Compound  Space group  Functional  Magnetic moment per atom [μB/atom]
monoclinic UY2Cs2S6  No. 12  r2SCAN+rVV10  0.00